First-principles data

* AgBr5 (space group No. 11): HSE06 calculated least direct gap 2.66 eV, calculated band gap with spin-orbit coupling 2.37 eV
* LiYP4O12 (space group No. 15): HSE06 calculated least direct gap 8.15 eV, calculated band gap with spin-orbit coupling 8.13 eV
* Tl4TeCl2 (space group No. 122): HSE06 calculated least direct gap 1.72 eV, calculated band gap with spin-orbit coupling 1.17 eV, calculated least direct gap with spin-orbit coupling 1.43 eV
* Li2ReCl6 (space group No. 58): HSE06 calculated least direct gap 3.05 eV
* Cs3NaSi4 (space group No. 63): r2SCAN calculated least direct gap 1.71 eV
* Bi2Sn2O7 (space group No. 122): SCAN calculated least direct gap 3.21 eV
* Cs2SrTaO3F3 (space group No. 160): HSE06 calculated least direct gap 6.56 eV
* Tl2MgF8 (space group No. 12): HSE06 calculated least direct gap 4.30 eV, calculated band gap with spin-orbit coupling 4.32 eV, calculated least direct gap with spin-orbit coupling 4.32 eV
* Cs2Ce2PuSe6 (space group No. 12): HSE06 calculated least direct gap 1.19 eV
* Cs2BeCrSe4 (space group No. 70): r²SCAN+rVV10 calculated least direct gap 0.68 eV
* Hg2WO4 (space group C2/c): HSE06 calculated least direct gap 3.46 eV, calculated band gap with spin-orbit coupling 3.26 eV, density 8.88 g/cm³, energy above competing phases 10 meV/atom
* CsAsO3 (space group No. 14): HSE06 calculated least direct gap 5.61 eV, calculated band gap with spin-orbit coupling 5.53 eV
* Cu2Be3Te4 (space group No. 115): HSE06 calculated least direct gap 1.94 eV
* BaSrMgP2 (space group Cmc21): HSE06 calculated least direct gap 1.83 eV, calculated band gap with spin-orbit coupling 1.62 eV
* Cd3NpO6 (space group R-3): HSE06 calculated least direct gap 3.76 eV
* alpha-BaCu4S3: HSE06 calculated least direct gap 1.68 eV, calculated band gap with spin-orbit coupling 1.67 eV